Simulation summary

formula; symmetry; functional; √⟨u²⟩ per Cartesian component for V at 298 K [Å]; √⟨u²⟩ per Cartesian component for B at 298 K [Å]; √⟨u²⟩ per Cartesian component for O at 298 K [Å]
VB4O7; Cmcm; r2SCAN+U; 0.060; 0.058; 0.060